Simulation summary

r²SCAN gives a substitutionally disordered alloy of Rh0.367Al0.633P (space group F-43m) an alloy mixing energy E_mix of 163.1 meV/atom, an alloy interaction parameter of 1.405 eV per shared site, a theoretical density of 3.67 g cm⁻³ and a relative volume deviation from Vegard's law of -0.2 %.
r2SCAN+rVV10 shifted to the HSE06 gap gives monoclinic Tl3CeDy2S6 (space group C2/m) a refractive index at 589 nm in a direction 26° from the a axis of 2.49, a refractive index at 589 nm in a direction 26° from the b axis of 2.49 and a refractive index along c* at a wavelength of 589 nm of 2.54.
r2SCAN+rVV10 gives tetragonal CdGa2SnAs4 (space group I-42m) (at a temperature of 300 K) a phonon frequency below which 50% of the heat is carried of 37 cm^-1 and a phonon frequency below which 90% of the heat is carried of 103 cm^-1.
r2SCAN+rVV10 with HSE06 band edges predicts that H at an interstitial site (H(i)) in orthorhombic Ba2AsSe3Br (space group Pnma) (defect formation energy minimized over growth conditions) has a formation energy with the Fermi level at midgap of 1.75 eV.
HSE06+SOC gives electrons in the conduction band of tetragonal HfZr2Pt4Sb4 (space group I-42m) a Seebeck coefficient S at T = 300 K and doping concentration 1e+18 cm⁻³ of -362 uV/K, a Seebeck coefficient S at T = 300 K and doping concentration 1e+19 cm⁻³ of -176 uV/K, a Seebeck coefficient S at T = 300 K and doping concentration 1e+20 cm⁻³ of -64 uV/K and a Seebeck coefficient S at T = 300 K and doping concentration 1e+21 cm⁻³ of -50 uV/K.
HSE06 gives orthorhombic CdGa2GeAs4 (space group P2221) a calculated E_g of 0.49 eV.
r2SCAN+U gives Ca3EuMn2O8 (space group P4mm) a spin polarization of the current of 97 %.
r²SCAN predicts that Si2ON2 (space group Cmc21) has a percentage change in lattice constant a for a volume change of 1% of 0.26, a per cent change in b-axis length for a unit-cell volume change of 1 per cent of 0.42 and a percentage change in lattice constant c for a volume change of 1% of 0.32.
LDA gives hexagonal MgHgZnSe3 (space group P63mc) (at p = 6 GPa) a m_e* of 0.07 m₀.
r2SCAN+rVV10 predicts that monoclinic Sn3WO6 (space group C2/c) has a 2p-projected electron count per O site in the occupied bands of 4.9 and a band center ε_2p − E_VBM of occupied O states of -3.84 eV.
r2SCAN with HSE06 band edges gives a Se self-interstitial (Se(i)) in orthorhombic HgBeSe2 (space group Pna21) a ZPL energy for electron capture by the +1 charge state of 1.37 eV, a lattice relaxation energy for electron capture by the +1 charge state of 0.36 eV, an average vibrational quantum for electron capture by a centre of charge +1 of 29 meV, a lower bound on the HR factor for electron capture at charge +1 of 12.6, a classical electron capture barrier for charge state +1 of 0.70 eV and a free-to-bound emission peak (radiative electron capture, initial q = +1) of 1.01 eV.
r2SCAN+rVV10 predicts that Ti5S8 (space group Cm) has a volume dependence of the magnetic moment, ∂ln m/∂ln V of 3.64 and a bulk modulus of elasticity of 49.0 GPa.